Simulation summary

formula; space group; method; shear modulus [GPa]; Young's modulus [GPa]
Sc5ZrCo4; P4/mmm; DFT (r2SCAN); 54; 135